First-principles data

crystal, symmetry, theory, net magnetic moment [μB/formula unit]
AlPtSr, Pnma, r²SCAN, 0.00
ScMgB4, P6/mmm, r²SCAN, 0.00